Computed values

compound  symmetry  case  theory  remark  result
barium zirconium sulfide (Ba2ZrS4)  I4/mmm  Ba interstitial (Ba_i), optimal growth conditions for forming the defect  r2SCAN+rVV10 with HSE06 band edges  further charges may be stable; The perfect crystal gains by a distortion that a defect or a carrier set off in another calculation, so it is probably unstable at 0 K, and these numbers are for the undistorted form  ΔEf(q = +2) with the Fermi energy at the VBM -1.56 eV; ΔEf(q = +1) with the Fermi energy at the VBM -0.22 eV; ΔEf(q = 0) with the Fermi energy at the VBM 1.13 eV
Ag2GeHgS3Te  Cm  vacancy on the S sublattice (V_S), 4b position, fractional coordinates 0.35, 0.28, 0.23, optimal growth conditions for forming the defect  r2SCAN+rVV10 with HSE06 band edges  further charges may be stable  ΔEf(q = +2) with the Fermi energy at the VBM 0.90 eV; ΔEf(q = +1) with the Fermi energy at the VBM 1.41 eV; ΔEf(q = 0) with the Fermi energy at the VBM 1.25 eV
Al4AsSb3  P-43m  Si atom occupying an Al lattice site (Si_Al), optimal growth conditions for forming the defect  r2SCAN+rVV10 with HSE06 band edges  -  ΔEf(q = +1) with the Fermi energy at the VBM 0.05 eV; ΔEf(q = 0) with the Fermi energy at the VBM 1.45 eV; ΔEf(q = -1) with the Fermi energy at the VBM 3.25 eV
wurtzite AlAs  P63mc  Mg atom occupying an Al lattice site (Mg_Al), optimal growth conditions for forming the defect  r2SCAN with HSE06 band edges  -  ΔEf(q = 0) with the Fermi energy at the VBM 1.25 eV; ΔEf(q = -1) with the Fermi energy at the VBM 1.34 eV
barium magnesium gallium phosphide (Ba2MgGa2P4)  C2/m  C atom occupying a P lattice site (C_P), Wyckoff 4i, x = 0.21, y = 0, z = 0.18, growth conditions giving the defect its lowest formation energy  r2SCAN with HSE06 band edges  -  ΔEf(q = +1) with the Fermi energy at the VBM 1.77 eV; ΔEf(q = -1) with the Fermi energy at the VBM 2.84 eV
barium strontium oxide (BaSrO2)  R-3m  Tm atom occupying a Sr lattice site (Tm_Sr), optimal growth conditions for forming the defect  r2SCAN with HSE06 band edges  further charges may be stable  ΔEf(q = +1) with the Fermi energy at the VBM -3.34 eV; ΔEf(q = 0) with the Fermi energy at the VBM 0.66 eV
CuAu-ordered InAlAs2  P-4m2  Al vacancy, in the growth that favours it most  r2SCAN+rVV10 with HSE06 band edges  further charges may be stable  ΔEf(q = +3) with the Fermi energy at the VBM 2.04 eV; ΔEf(q = +1) with the Fermi energy at the VBM 1.94 eV; ΔEf(q = 0) with the Fermi energy at the VBM 2.88 eV; ΔEf(q = -2) with the Fermi energy at the VBM 4.12 eV; ΔEf(q = -3) with the Fermi energy at the VBM 5.15 eV
BiSiTe3  P-31m  N atom occupying a Te lattice site (N_Te), optimal growth conditions for forming the defect  r2SCAN+rVV10 with HSE06 band edges  -  ΔEf(q = 0) with the Fermi energy at the VBM 3.70 eV; ΔEf(q = -1) with the Fermi energy at the VBM 3.72 eV
bismuth scandium sulfide (BiScS3)  P21/m  vacancy on the Sc sublattice (V_Sc), optimal growth conditions for forming the defect  r2SCAN+rVV10 with HSE06 band edges  further charges may be stable  ΔEf(q = +3) with the Fermi energy at the VBM 1.54 eV; ΔEf(q = +2) with the Fermi energy at the VBM 2.23 eV; ΔEf(q = +1) with the Fermi energy at the VBM 1.86 eV; ΔEf(q = -1) with the Fermi energy at the VBM 2.71 eV; ΔEf(q = -3) with the Fermi energy at the VBM 3.78 eV
orthorhombic AlF6Li3  -  Al interstitial (Al_i), optimal growth conditions for forming the defect  r2SCAN with HSE06 band edges  further charges may be stable  ΔEf(q = +2) with the Fermi energy at the VBM -8.91 eV; ΔEf(q = +1) with the Fermi energy at the VBM -1.82 eV; ΔEf(q = 0) with the Fermi energy at the VBM 6.58 eV
lanthanum molybdenum oxide (La2MoO6)  I41/acd  F atom occupying an O lattice site (F_O), Wyckoff site 16e at 0.24, 0, 0.25, growth conditions giving the lowest defect formation energy  r2SCAN with HSE06 band edges  further charges may be stable  ΔEf(q = +1) with the Fermi energy at the VBM -2.94 eV
As3Be2PSn2  C2  As-on-P antisite defect (As_P), optimal growth conditions for forming the defect  r2SCAN with HSE06 band edges  -  ΔEf(q = 0) with the Fermi energy at the VBM -0.03 eV
MgCd3Te4  P-43m  Li on Mg's site, in the growth that favours it most  r2SCAN+rVV10 with HSE06 band edges  further charges may be stable  ΔEf(q = +1) with the Fermi energy at the VBM 1.26 eV; ΔEf(q = 0) with the Fermi energy at the VBM 1.09 eV; ΔEf(q = -1) with the Fermi energy at the VBM 1.22 eV
BiSb3Te6  R-3m  Bi interstitial (Bi_i), optimal growth conditions for forming the defect  r2SCAN+rVV10 with HSE06 band edges  further charges may be stable  ΔEf(q = +3) with the Fermi energy at the VBM 1.18 eV
olivine Mg2O4Si  -  Pr atom occupying a Mg lattice site (Pr_Mg), 4c site (0.22, 0.25, 0.49), most favorable growth conditions for this defect  r2SCAN with HSE06 band edges  further charges may be stable  ΔEf(q = +1) with the Fermi energy at the VBM -2.69 eV; ΔEf(q = -1) with the Fermi energy at the VBM 9.95 eV
silver gold indium oxide (AgAuIn2O4)  P-6m2  O interstitial (O_i), assuming phase equilibrium with the bulk decomposition products  r2SCAN with HSE06 band edges  further charges may be stable  ΔEf(q = -1) with the Fermi energy at the VBM 2.06 eV; ΔEf(q = -2) with the Fermi energy at the VBM 3.64 eV
Bi4S3Se3  Pmc21  H interstitial defect (H_i), optimal growth conditions for forming the defect  r2SCAN+rVV10 with HSE06 band edges  -  ΔEf(q = +1) with the Fermi energy at the VBM -0.22 eV; ΔEf(q = -1) with the Fermi energy at the VBM 2.72 eV
GePdS2Se  C2/m  Sb atom occupying a Ge lattice site (Sb_Ge), optimal growth conditions for forming the defect  r2SCAN+rVV10 with HSE06 band edges  -  ΔEf(q = +1) with the Fermi energy at the VBM 0.28 eV; ΔEf(q = 0) with the Fermi energy at the VBM 1.41 eV; ΔEf(q = -1) with the Fermi energy at the VBM 2.97 eV
Ca2AuSb  Fm-3m  Te on Sb's site, in the growth that favours it most  r2SCAN+rVV10 with HSE06 band edges  -  ΔEf(q = +1) with the Fermi energy at the VBM 0.91 eV; ΔEf(q = 0) with the Fermi energy at the VBM 1.27 eV
CdSiAsP  I212121  P vacancy, in the growth that favours it most  r2SCAN with HSE06 band edges  further charges may be stable  ΔEf(q = -3) with the Fermi energy at the VBM 7.21 eV
Ag4Ge2HgS7  Cc  La atom occupying a Hg lattice site (La_Hg), optimal growth conditions for forming the defect  r2SCAN with HSE06 band edges  -  ΔEf(q = +1) with the Fermi energy at the VBM 0.07 eV; ΔEf(q = -1) with the Fermi energy at the VBM 2.97 eV
magnesium tungsten oxide (Mg3WO6)  R-3  vacancy on the Mg sublattice (V_Mg), optimal growth conditions for forming the defect  r2SCAN with HSE06 band edges  -  ΔEf(q = +1) with the Fermi energy at the VBM 1.93 eV; ΔEf(q = -1) with the Fermi energy at the VBM 4.76 eV; ΔEf(q = -2) with the Fermi energy at the VBM 6.79 eV
Al2Cu2SSe3  C2  F atom occupying a S lattice site (F_S), optimal growth conditions for forming the defect  r2SCAN with HSE06 band edges  further charges may be stable  ΔEf(q = +1) with the Fermi energy at the VBM 0.90 eV; ΔEf(q = -1) with the Fermi energy at the VBM 4.63 eV; ΔEf(q = -3) with the Fermi energy at the VBM 10.43 eV
Mg3N2  Ia-3  interstitial N, in the growth that favours it most  r2SCAN with HSE06 band edges  further charges may be stable  ΔEf(q = +1) with the Fermi energy at the VBM 1.62 eV; ΔEf(q = 0) with the Fermi energy at the VBM 3.46 eV; ΔEf(q = -1) with the Fermi energy at the VBM 5.78 eV